First-principles data

hcp Sc (P63/mmc) was studied in DFT-PBE, where its cell volume (2 atoms) equals 49.27 Å³. orthorhombic Cs2P2Sn (Ibam) was studied in DFT (LDA), where its unit cell volume equals 691.4 Å³ and its number of formula units Z equals 4. Within PET-OMAD-S (machine-learned potential), cubic AsRuTa (F-43m) is found to have a unit cell volume (Z = 4) of 206.5 Å³. Within r2SCAN+rVV10, tetragonal BaK2O7Ta2 (I4/mmm) is found to have a conventional cell volume (Z = 2) of 349.2 Å³. Gd3In5 (Cmcm) was studied in DFT (r2SCAN), where its conventional cell volume equals 842.9 Å³ and its number of atoms in the cell equals 32. Within DFT (LDA), PdAgZn (I4mm) is found to have a unit cell volume (6 atoms) of 85.15 Å³ and a volume per atom of 14.19 Å³. Within DFT (r2SCAN), monoclinic As12Nd11Se11 (Pm) is found to have a volume of the unit cell of 827.6 Å³ and a number of formula units Z of 1. Within DFT (r2SCAN), monoclinic C3InN6Sc (Cm) is found to have a unit cell volume of 254.3 Å³, a number of atoms in the cell of 22 and a volume per atom of 11.56 Å³.